Calculated properties

| Crystal | Space group | Functional | Remark | Result |
|---|---|---|---|---|
| orthorhombic AlSBr | Pca2$_{1}$ | r2SCAN+rVV10 | - | volume of the conventional unit cell (12 atoms) 315.7 Å³; volume per atom 26.31 Å³ |
| orthorhombic Ca$_{2}$RuIrGaSi | Pmm2 | rev-vdW-DF2 | - | volume of the conventional unit cell (6 atoms) 123.8 Å³; volume per atom 20.63 Å³ |
| Ba2PtH4 | I4/mmm | PET-OMat-S (machine-learned potential) | - | volume of the conventional unit cell (Z = 2) 251.2 Å³ |
| triclinic Hg$_{3}$WO$_{6}$ | P$\bar{1}$ | r2SCAN+rVV10 | - | volume of the conventional unit cell 300.6 Å³; number of formula units Z 2; volume per atom 15.03 Å³ |
| rhombohedral ordered PbGeS$_{1.5}$Se$_{0.5}$ | R$\bar{3}$m | DFT (r2SCAN) | - | volume of the conventional unit cell (hexagonal axes, 24 atoms) 569.4 Å³ |
| ScInAlN3 | P3m1 | PET-MAD-S 1.6 (machine-learned potential) | - | volume of the conventional unit cell 64.16 Å³; number of atoms in the cell 6 |
| hexagonal DyCuIn | P$\bar{6}$2m | DFT (r2SCAN) | - | volume of the conventional unit cell 186.2 Å³; number of atoms in the cell 9 |
| Mg2Zn3STe4 | Cm | DFT (PBE) | - | volume of the conventional unit cell 582.1 Å³; number of formula units Z 2; volume per atom 29.11 Å³ |
| Sc2InGaAl2N6 | P1 | DFT (PBEsol) | - | volume of the conventional unit cell 246.1 Å³; number of atoms in the cell 24; volume per atom 10.25 Å³ |
| cubic ZnCuSi | F$\bar{4}$3m | DFT (PBEsol) | - | volume of the conventional unit cell (Z = 4) 177.1 Å³ |
| monoclinic InP$_{3}$O$_{9}$ (indium metaphosphate) | Cc | hybrid DFT (HSE06) | - | volume of the conventional unit cell 707.2 Å³; number of atoms in the cell 52; volume per atom 13.60 Å³ |
| trigonal BaV$_{2}$F$_{6}$ | P$\bar{3}$1m | WC | not the ground state | volume of the conventional unit cell (Z = 1) 144.7 Å³ |